First-principles data

Cu2Ga3Al3 [#115] by PET-MAD-S 1.6 (machine-learned potential) → unit cell volume 118.1 Å³, number of atoms in the cell 8
NaLi2As [#225] by r2SCANh → cell volume 259.8 Å³, number of atoms in the cell 16, volume per atom 16.24 Å³
GeSn2 [P3m1] by GFN1-xTB (tight binding) → unit cell volume (12 atoms) 364.9 Å³
Mn5CoSn6 [Immm] by SevenNet-0 (machine-learned potential) → volume of the unit cell 449.0 Å³, number of formula units Z 2
NaAg7O4 [#166] by PBEsol → conventional cell volume (hexagonal axes) 631.3 Å³, number of atoms in the cell 36
CuGa2AsSe2 [#119] by r2SCAN → unit cell volume 265.8 Å³, number of atoms in the cell 12
alpha-beryllium dihydride [#72] by r2SCAN+D3 → volume of the unit cell (36 atoms) 270.4 Å³, volume per atom 7.510 Å³
Li2Ga2AlSn [#8] by PET-OMat-S (machine-learned potential) → volume of the unit cell 474.3 Å³, number of formula units Z 4